Computed values

Within r²SCAN+rVV10, NaZnSb (space group P4/nmm) is found to have a formation energy from the elements of -0.39 eV/atom. Within PET-OMat-S (machine-learned potential), PbCdSnTe3 (space group Cm) is found to have a formation energy from the elements of -0.33 eV/atom. Within DFT (PBEsol), Hg2SSe (space group P3m1) is found to have a formation energy from the elements of -0.18 eV/atom. BaZnSb2 (space group P21/m) was studied in r²SCAN+rVV10, where its formation energy from the elements equals -0.76 eV/atom.